At the r2SCAN+rVV10 level, a PtSn2(110)/Na2S5(110) stack shows a shortest distance across of 2.42 Å and an interface dipole of 1.08 eV. At the DFT-r2SCAN level, MgPt2Al2 [Pmmn] shows a nearest neighbours (Pt–Al) of 2.52 Å and a nearest neighbours (Mg–Pt) of 2.62 Å. At the r2SCAN+rVV10 level, CuZn(110) on an Al-terminated AlB2(0001) (aluminium diboride type) substrate shows a work of separation of 2.57 J/m², a work of adhesion (at most twice the metal's surface energy) of 2.57 J/m², a contact angle of 54 degrees and a spacing of 1.96 Å. At the r2SCAN shifted to the HSE06 gap level, Rb3TmNb2O8 [P-3m1] shows a refractive index at 589 nm (across c) of 1.79 and a refractive index at 589 nm (along c) of 1.85. At the r2SCAN+rVV10 level, non-crystalline ZrO2-TiO2-HfO2 (25 mol% TiO2 and 20 mol% HfO2, balance ZrO2) (remark: a learned potential made the glass; this method failed its lab check; its conductivities tend to be low) shows a Allen-Feldman thermal conductivity (600 K) of 1.19 W/(m K). According to r2SCAN+rVV10, Ga5AgTe8 [C2] has an electron mass (along c) of 0.13 m_e, an electron mass (along a) of 0.19 m_e and an electron mass (along b) of 0.21 m_e. According to DFT-r2SCAN, SnCr2Na2S6 [C2/m] has a mean Bader charge (Na) of 0.87 e, a mean Bader charge (Cr) of 1.43 e, a mean Bader charge (Sn) of 1.71 e and a mean Bader charge (S) of -1.05 e. According to r2SCAN+rVV10 with HSE06 band edges, Se vacancy in rock-salt PbSe [Fm-3m] (remark: further charges may be stable) has a transition level above valence band (+2/+1) of 0.39 eV, a transition level below conduction band (+2/+1) of 0.33 eV, a transition level above valence band (+1/0) of 0.40 eV and a transition level below conduction band (+1/0) of 0.32 eV. According to r2SCAN+rVV10, ordered CdTe0.8Se0.2 [P3m1] has a nearest neighbours (Cd–Se) of 2.65 Å and a nearest neighbours (Cd–Te) of 2.81 Å. At the DFT-HSE06 level, a manganese dopant on an yttrium site in strontium yttrium oxide [Cmcm] shows a transition level above valence band (+1/0) of 1.36 eV, a transition level below conduction band (+1/0) of 3.34 eV, a transition level above valence band (0/-1) of 2.57 eV and a transition level below conduction band (0/-1) of 2.13 eV. According to DFT-r2SCAN, La12RhIr6 [R-3] has a field gradient Vzz (Rh) of -7.08 ×10²¹ V/m² and a field gradient's asymmetry (Rh) of 0.00. At the r2SCAN+rVV10 level, IrRbCs2Cl6 [Fm-3m] shows a mean on site force constant (Cs) of 15 N/m, a mean on site force constant (Rb) of 60 N/m, a mean on site force constant (Ir) of 378 N/m and a mean on site force constant (Cl) of 89 N/m. At the DFT-r2SCAN level, ScYN2 [P4/nmm] (SL with (m, n) = (2, 2)) shows a formation energy of -2.06 eV per atom. At the DFT-r2SCAN level, SnMn3 [Fm-3m] shows a wavelength (dip in reflectance) of 410 nm and a reflectance (dip in reflectance) of 40 %. At the DFT-HSE06 level, a Sn-on-Bi substitution (Sn_Bi) in chekhovichite (Bi2Te4O11) (Wyckoff position 4e at (0.14, 0.12, 0.08)) shows a transition level above valence band (+1/-1) of 2.23 eV and a transition level below conduction band (+1/-1) of 1.84 eV. According to DFT-r2SCAN, NaRb2P [P63/mmc] has a lowest optical phonon at the zone centre (negative if imaginary) of 55.86 cm⁻¹.